Calculated properties

Calculations on LaRhGe [P21/c] with r²SCAN yield a La 5d projected DOS at the Fermi level (states/eV per La atom) of 0.33, a La 4f projected DOS at the Fermi level (states/eV per La atom) of 0.044, a Rh 4d projected DOS at the Fermi level (states/eV per Rh atom) of 0.18, a Ge 4s projected DOS at the Fermi level (states/eV per Ge atom) of 0.018 and a Ge 4p projected DOS at the Fermi level (states/eV per Ge atom) of 0.16.
With r2SCAN+U, we obtain for MnLi₃Sb₄O₁₂ [P1, No. 1] a Mn 3d projected DOS at the Fermi level (states/eV per Mn atom) of 0.012, a Sb 5s projected DOS at the Fermi level (states/eV per Sb atom) of 0.13, a Sb 5p projected DOS at the Fermi level (states/eV per Sb atom) of 0.021 and an O 2p projected DOS at the Fermi level (states/eV per O atom) of 0.046.